compound & symmetry & theory & result \\
\hline
orthorhombic CaSrSn$_2$Se$_6$ & Imm2, #44 & PBEsol & unit cell volume 549.9 Å³; number of formula units Z 2 \\
hexagonal lithium bromide (LiBr) & P6$_3$/mmc, #194 & r²SCAN & unit cell volume (4 atoms) 82.08 Å³; volume per atom 20.52 Å³ \\
orthorhombic Sr$_4$Au$_4$AsP$_3$ & Imm2, #44 & PBEsol & unit cell volume 580.6 Å³; number of formula units Z 2 \\
CF-type monocalcium aluminate & - & r²SCAN & unit cell volume 263.4 Å³; number of atoms in the cell 28 \\
tetragonal K$_2$WF$_4$Cl$_2$ & P4/mmm, #123 & PBEsol & unit cell volume (9 atoms) 177.4 Å³; volume per atom 19.71 Å³ \\
defect chalcopyrite HgIn$_2$Te$_4$ & - & rVV10 & unit cell volume 515.1 Å³; number of formula units Z 2 \\
tetragonal BaScSe$_2$F & P4/mmm, #123 & r²SCAN & unit cell volume (Z = 1) 119.5 Å³ \\
rhombohedral BAl$_3$Sb$_4$ & R3m, #160 & r²SCAN & unit cell volume (hexagonal axes, 24 atoms) 641.3 Å³ \\
SrGa2O4 & C2 & PBEsol & unit cell volume 403.4 Å³; number of atoms in the cell 28 \\
cubic Cu$_4$PdO$_8$ & F$\bar{4}$3m, #216 & PBEsol & unit cell volume 569.8 Å³; number of formula units Z 4 \\
triclinic C$_{10}$H$_{24}$Cl$_4$CuN$_4$S$_2$ & P$\bar{1}$, #2 & r²SCAN+rVV10 & unit cell volume 456.8 Å³; number of formula units Z 1; volume per atom 10.15 Å³ \\
tetragonal Sr$_4$AcAsSe$_4$ & I4/m, #87 & r²SCAN+rVV10 & unit cell volume (Z = 2) 621.4 Å³; volume per atom 31.07 Å³ \\
monoclinic MoTeO$_6$ & P2$_1$/c, #14 & r²SCAN+U & unit cell volume (Z = 4) 390.7 Å³ \\
monoclinic GaB$_5$N$_4$P$_2$ & Cm, #8 & PET-OMAD-S+D3(BJ) (machine-learned potential) & unit cell volume (24 atoms) 292.0 Å³ \\
hexagonal delafossite ScCuO$_2$ & - & PET-OMAD-S (machine-learned potential) & unit cell volume (8 atoms) 100.4 Å³ \\
tetragonal VNi$_2$Al$_3$ & P4/mmm, #123 & HSE06 & unit cell volume 74.85 Å³; number of formula units Z 1; volume per atom 12.48 Å³ \\
monoclinic ZnAl$_2$SeS$_3$ & Cm, #8 & LDA+U & unit cell volume 281.8 Å³; number of formula units Z 2 \\
tetragonal Fe$_2$SSe & P4mm, #99 & LDA & unit cell volume 65.08 Å³; number of formula units Z 1; volume per atom 16.27 Å³ \\
alpha-molybdenum disilicide & I4/mmm, #139 & MS2 & unit cell volume (Z = 2) 79.98 Å³; volume per atom 13.33 Å³ \\
vacancy-ordered double perovskite PdCs2I6 & - & PBE & unit cell volume (Z = 4) 1598 Å³ \\
cubic sodium oxide (Na$_2$O) & Fm$\bar{3}$m, #225 & HSE06+D3 & unit cell volume 155.4 Å³; number of formula units Z 4 \\
monoclinic Se$_2$Br & Cm, #8 & r²SCAN+D4 & unit cell volume 817.2 Å³; number of atoms in the cell 24 \\
trigonal Mg$_2$Al$_2$Te$_2$Se$_3$ & P$\bar{3}$m1, #164 & HSE06+D3 & unit cell volume 221.9 Å³; number of formula units Z 1 \\
tetragonal Ti$_5$W$_4$Ir & P4/mmm, #123 & r²SCAN-L & unit cell volume 157.7 Å³; number of atoms in the cell 10; volume per atom 15.77 Å³ \\
zinc-blende GaP & F-43m & GFN1-xTB (tight binding) & unit cell volume (8 atoms) 180.2 Å³; volume per atom 22.53 Å³ \\
GaO(OH) & Pmn21 & r²SCAN & unit cell volume 88.80 Å³; number of formula units Z 2 \\
monoclinic La$_8$Co$_3$Rh$_2$ & C2/m, #12 & r²SCAN & unit cell volume 755.6 Å³; number of atoms in the cell 26 \\
hexagonal HfZr & P$\bar{6}$m2, #187 & PBE & unit cell volume 45.97 Å³; number of atoms in the cell 2; volume per atom 22.99 Å³ \\
cubic MgCo$_{16}$Al$_{12}$ & I$\bar{4}$3m, #217 & PBE & unit cell volume 720.9 Å³; number of atoms in the cell 58 \\
trigonal Mg$_2$HgCdSe$_4$ & P3m1, #156 & PBEsol & unit cell volume (8 atoms) 219.1 Å³ \\
orthorhombic Zn$_3$Al & Cmmm, #65 & optPBE-vdW & unit cell volume (Z = 2) 127.5 Å³ \\
HgMnTe2 & Cm & MACE-MPA-0 (machine-learned potential) & unit cell volume 279.8 Å³; number of formula units Z 2 \\